WC run on YSc2S3 [P-3m1] finished: E_f = -2.22 eV/atom
PET-MAD-S 1.6+D3(BJ) (machine-learned potential) run on InAl₂P₂As [P3m1] finished: lowest optical-branch frequency at the BZ center (negative for an imaginary mode) = 55.92 1/cm
r2SCAN+U run on Ac₃Ni₂MnO₉ [P3̄m1] finished: modulus of the Ni atomic spin moment with SO coupling = 1.44 Bohr magnetons, modulus of the Mn atomic spin moment with SO coupling = 2.81 Bohr magnetons, total spin mag. moment incl. SO coupling = 6.00 μB per formula unit
r²SCAN run on In₆SnBi [P4/mmm] finished: principal EFG component Vzz at the Sn site = 4.15 ×10²¹ V/m², asymmetry parameter η of the Sn EFG tensor = 0.00, principal EFG component Vzz at the Bi site = 10.8 ×10²¹ V/m², asymmetry parameter η of the Bi EFG tensor = 0.00, size of the Bi NMR quadrupolar coupling CQ = 110 MHz, highest nuclear quadrupole resonance frequency of bismuth = 18.3 MHz
PBEsol run on ScCu₃Al₂O₆ [P3̄m1] finished: conduction-band effective mass = 0.64 m_0
r²SCAN run on Hf₄ZrZn₅ [P4/mmm] finished: interband part of Im ε(ω) at a photon energy of 0.5 eV = 42, interband part of Im ε(ω) at a photon energy of 0.75 eV = 38, interband part of Im ε(ω) at a photon energy of 1 eV = 30, interband part of Im ε(ω) at a photon energy of 1.25 eV = 24, interband part of Im ε(ω) at a photon energy of 1.5 eV = 27, interband part of Im ε(ω) at a photon energy of 2 eV = 27
r²SCAN run on FeTa₃S₆ [P6₃22] finished: Fe root mean square displacement (1D RMSD) at 298 K = 0.086 Å, Ta root mean square displacement (1D RMSD) at 298 K = 0.062 Å, S root mean square displacement (1D RMSD) at 298 K = 0.070 Å
PBEsol run on BaScGaTe₄ [P4̄2m] finished: E_f = -1.00 eV/atom
r2SCAN with HSE06 band edges run on brookite titanium dioxide [Pbca], Ga-for-Ti substitution (Ga_Ti), optimal growth conditions for forming the defect finished: defect formation energy E^f for a mid-gap Fermi level = 0.70 eV
r²SCAN run on CoIrCuSi [F4̄3m] finished: bulk elastic modulus = 228 GPa
HSE06 run on ZnAlSbTe [R3m], uniaxially strained by +1% along [11̄00] finished: theoretical smallest direct gap = 1.967 eV
r²SCAN run on Sc2SSe2 [Immm], +1.5% biaxial strain in the (001) plane finished: volume per atom = 23.8 Å^3/atom
r²SCAN run on Y12Fe6Ge [Im-3] finished: C11 = 79.8 GPa, C12 = 42.4 GPa, C44 = 28.4 GPa
r2SCAN+U run on CaMg₂VF₈ [Cmmm], at a temperature of 300 K finished: third-order force as a percentage of the second-order force for classical thermal displacements = 20, percentage contribution of four-phonon processes to the scattering of heat-carrying phonons = 14, percentage of lattice thermal conductivity from wave-like tunnelling = 7
r2SCAN+rVV10 run on montroydite (mercuric oxide), uniaxially strained by +1.5% along [100] finished: hole effective mass (harmonic mean over directions) = 1.219 m_0, strain energy per atom = 1.007 meV per atom, σ (uniaxial, tension positive) = 1.330 GPa
r2SCAN+rVV10 run on La₂PI₂ [P3̄m1] finished: visible transmittance T_vis at a film thickness of 10 nm = 80 %, width of the hyperbolic region = 0.88 eV, average interband dielectric loss factor ε″ over the 800–2500 nm band = 0.81
r2SCAN+rVV10 with HSE06 band edges run on HgCd₂Te₃ [Cmc2₁], Te on the Hg site (Te_Hg), optimal growth conditions for forming the defect finished: defect formation energy ΔHD,q (q = +2, EF = EV) = 1.02 eV, defect formation energy ΔHD,q (q = +1, EF = EV) = 1.05 eV, defect formation energy ΔHD,q (q = 0, EF = EV) = 1.30 eV, defect formation energy ΔHD,q (q = -1, EF = EV) = 2.47 eV, defect formation energy ΔHD,q (q = -2, EF = EV) = 3.38 eV
PBEsol run on Mg3ZnSe4 [R-3m], at 10 GPa finished: lowest optical-branch frequency at the BZ center (negative for an imaginary mode) = 81.75 1/cm, isotropic average of the lattice thermal conductivity tensor at room temperature = 5.391 W m-1 K-1, lattice thermal conductivity perpendicular to the c axis at room temperature = 5.199 W m-1 K-1, lattice contribution to the c-axis thermal conductivity at room temperature = 5.775 W m-1 K-1, κl,avg (300 K, no isotope scattering) = 5.524 W m-1 K-1
r²SCAN run on Y₆Al₂CN [Fm3̄m] finished: mean Bader charge on yttrium atoms = 1.53 e, mean Bader charge on aluminum atoms = -2.35 e, mean Bader charge on carbon atoms = -2.42 e, mean Bader charge on nitrogen atoms = -2.07 e
r²SCAN run on Li₂HgZnF₈ [C2/m] finished: principal EFG component Vzz at the Li site = -0.05 ×10²¹ V/m², size of the Li NMR quadrupolar coupling CQ = 0.050 MHz, highest nuclear quadrupole resonance frequency of lithium = 0.028 MHz, principal EFG component Vzz at the Zn site = 1.80 ×10²¹ V/m², asymmetry parameter η of the Zn EFG tensor = 0.50
r²SCAN run on GaAlO₂ [R3̄m], at a temperature of 300 K (remark: These force constants put the top of the spectrum at 736 cm⁻¹, where frozen waves give 822, so the fit is doubtful) finished: frequency at 50% cumulative lattice thermal conductivity for 100 nm grains = 250 1/cm, frequency at 90% cumulative lattice thermal conductivity for 100 nm grains = 491 1/cm
the RPA on a reaction (on r2SCAN's orbitals, with some energies from r2SCAN) run on V2WO8 [Cm] (remark: from its rivals) finished: RPA average voltage vs. Li down to 0.05 V = 1.54 V
r²SCAN run on Ti₁₁PdP₈ [Pbam] finished: Ti 3d partial density of states at the Fermi level per eV per Ti atom = 0.90, Pd 4d partial density of states at the Fermi level per eV per Pd atom = 0.23, P 3p partial density of states at the Fermi level per eV per P atom = 0.053
r²SCAN run on Zn3Ti2N4 [P-4m2] finished: volume per atom = 12.2 Å^3/atom
r²SCAN run on Y6SbO12 [R-3] finished: Y 4d partial density of states at the Fermi level per eV per Y atom = 0.042, Sb 5s partial density of states at the Fermi level per eV per Sb atom = 0.001, Sb 5p partial density of states at the Fermi level per eV per Sb atom = 0.004, O 2p partial density of states at the Fermi level per eV per O atom = 0.65
r2SCAN+rVV10 run on Pnnm Zr2Se(010) on I4/mcm KN3(100) finished: shortest film–substrate distance = 1.99 Å, interface dipole potential step ΔV = 1.45 eV
SCAN run on MoCr7 [I4/mmm], -2% biaxial strain in the (001) plane finished: density of electronic states g(E) within roughly 0.2 eV on either side of the Fermi level = 0.617 states/eV per atom
HSE06 run on Ca₂Zn₃ [Immm], (100) face, film thickness 4.4 Å finished: theoretical energy band gap = 0.00 eV
r²SCAN run on Mg₂GaVO₆ [R3] finished: effective mass of electrons in the (001) plane = 2.2 m_0, electron effective mass along the c axis = 4.5 m_0
r²SCAN run on Ce₆Pd₁₆Al₇ [I4mm] finished: ρ = 8.65 g/cm^3, energy relative to competing phases = 93 meV per atom, cohesive energy = 4.73 eV/atom, DOS at EF = 0.65 per eV per atom
PBEsol run on Pd3Te4 [R-3m], (10-11) surface, 3.5 Å film finished: specific surface energy = 0.50 J/m²
r²SCAN run on Sr₃Pt₂ [R3̄] finished: ħω_p (intraband, unscreened) = 2.12 eV, minimum principal-axis bare plasma energy ħω_p,min = 1.94 eV, lowest-energy plasmon = 6.77 eV, total solar absorptance of an opaque surface = 52 %, visible transmittance T_vis at a film thickness of 10 nm = 41 %, width of the hyperbolic region = 0.00 eV